First-principles data

Ca7HfN6 [Ibam] / DFT-r2SCAN / E_coh (SOC) 4.68 eV per atom
Ti2Fe2CoIrAl2 [P-4m2] / DFT-r2SCAN / E_coh (SOC) 5.20 eV per atom
ScHfTaO6 [P42nm] / DFT-r2SCAN / E_coh (SOC) 7.40 eV per atom
CaTa2O6 [Fm-3m] / DFT-r2SCAN / E_coh (SOC) 6.96 eV per atom
Ta2VS6 [Cm] / r²SCAN+rVV10 / E_coh (SOC) 5.50 eV per atom
K2PtO2 [Immm] / DFT-r2SCAN / E_coh (SOC) 3.71 eV per atom
Y3IrO7 [Cmcm] / DFT-r2SCAN / E_coh (SOC) 6.46 eV per atom
MgTaOsAl [F-43m] / DFT-r2SCAN / E_coh (SOC) 5.51 eV per atom
Cu2WS4 [P-42m] / r²SCAN+rVV10 / E_coh (SOC) 4.58 eV per atom
C14H14Cl2N2O4Pt [C2/c] / r²SCAN+rVV10 / E_coh (SOC) 4.89 eV per atom
LaCuW2O8 [P-1] / DFT-r2SCAN / E_coh (SOC) 6.27 eV per atom